Ba2Pd6InBi (C2/m) by r2SCAN meta-GGA → absorption cross section per particle volume (C$_{abs}$/V) for a small sphere immersed in water, 400 to 700 nm 20 μm²/μm³, absorption cross section per particle volume (C$_{abs}$/V) for a small sphere immersed in water, 700 to 1350 nm 6.2 μm²/μm³
Y3AsP2 (P-3m1) by r2SCAN meta-GGA → real part of the dielectric constant at a wavelength of 633 nm 7.9, imaginary part of the relative permittivity at 633 nm 9.9